First-principles data

* Ca2 Cl6 K1 Li1 (R3): r2SCAN+rVV10 volume 26.4 Å³ per atom
* Sb2 Se2 Sn1 Te3 (P1): HSE06+D3 volume 37.2 Å³ per atom